Crystal; Symmetry; Case; Functional; Remark; Result
C12H8Cl2N4Ni; P21/c; -; r2SCAN+rVV10; -; bulk elastic modulus 13 GPa
Nb2NiSe4S2; #12; -; r2SCAN+rVV10; -; calculated band gap 0.00 eV
InCr3Te3; #176; -; DFT (r2SCAN); -; "electron mass m* in the basal (ab) plane 0.40 m0; c-axis electron effective mass 0.88 m0"
LiBa2As2; #12; -; hybrid DFT (HSE06); -; "calculated smallest valence-to-conduction band separation at the same k-point 1.21 eV; calculated band gap with SOC 1.18 eV"
YMgAl0.762In0.238; #189; random solid solution; DFT (r2SCAN); -; volume 24.1 A^3/atom
YPt2In5; Immm; -; DFT (r2SCAN); -; "average volume of yttrium atoms by Bader partitioning 17.8 Å^3; average volume of platinum atoms by Bader partitioning 26.8 Å^3; average volume of indium atoms by Bader partitioning 21.3 Å^3"
non-crystalline Hf0.38La0.31Zr0.22Ta0.09O1.89; -; -; r2SCAN+rVV10; a learned potential made the glass; "density (d) 7.311 g/cm^3; modulus of elasticity 116.732 GPa; mean cationic coordination number ⟨CN⟩ 6.435; mean bond distance 2.231 Å; formation energy relative to the pure elements -3.674 eV/atom"
W3Co2Cu3; #189; -; MACE-MPA-0 (machine-learned potential); -; volume 13.3 A^3/atom
VSbSe4; #12; -; r2SCAN+rVV10; -; "C11 32.3 GPa; C12 11.1 GPa; C13 18.0 GPa; C22 111 GPa; C23 29.5 GPa; C33 127 GPa"
BaPd2Sn; #166; -; PBEsol+DMFT; -; "largest lasting magnetic moment of any d shell in the paramagnetic regime 0.015 μ_B; largest instantaneous d-electron local moment 0.576 μ_B; quasiparticle mass enhancement 1.007"
ZrCoNiSi2; I-4m2; -; DFT-PBEsol; -; formation energy -0.87 eV/atom
BiTaF8; #11; -; r2SCAN shifted to the HSE06 gap with spin–orbit coupling; -; "long-wavelength limit of the optical refractive index n_∞ 1.64; ε_∞ 2.70; index of refraction n for 589 nm light 1.66; long-wavelength Δn 0.046; 589 nm birefringence 0.050; reciprocal dispersive power 45"